Ba₂ScNpS₆ (space group P2₁/c) by r2SCAN+rVV10 -> convex hull distance ΔE_hull 41 meV atom⁻¹, cohesive energy 5.32 eV per atom, calculated density 4.85 g/cm3, formation energy with SOC -2.126 eV per atom
Ag₂GaAsSe₄ (space group I-4) by r2SCAN+rVV10 -> convex hull distance ΔE_hull 126 meV atom⁻¹, cohesive energy 3.11 eV per atom, calculated density 5.39 g/cm3
Pb2MnAlO2(BO3)2 (space group P21/c) by r2SCAN+U -> convex hull distance ΔE_hull 0.0 meV atom⁻¹, calculated density 6.32 g/cm3, formation energy with SOC -2.332 eV per atom
NaMn(SeO4)2 (space group C2/m) by r²SCAN -> convex hull distance ΔE_hull 54 meV atom⁻¹, cohesive energy 3.86 eV per atom, calculated density 3.83 g/cm3
Rb₂MnCl₄ (space group I4/mmm) by r2SCAN+U+rVV10 -> convex hull distance ΔE_hull 0.0 meV atom⁻¹, calculated density 3.02 g/cm3 [experiment: density 2.96 g/cm³ (K2NiF4 type, pycnometry)]
Cs₃Ag₂PuCl₉ (space group P-3m1) by r2SCAN+rVV10 -> convex hull distance ΔE_hull 9 meV atom⁻¹, cohesive energy 3.51 eV per atom, calculated density 4.37 g/cm3, formation energy with SOC -1.899 eV per atom
VP₂O₇ (space group P2₁) by r2SCAN+U -> convex hull distance ΔE_hull 0.0 meV atom⁻¹, calculated density 2.97 g/cm3
K₂UO₂S₂ (space group C2/m) by r²SCAN -> convex hull distance ΔE_hull 0.0 meV atom⁻¹, cohesive energy 4.99 eV per atom, calculated density 4.24 g/cm3, formation energy with SOC -2.328 eV per atom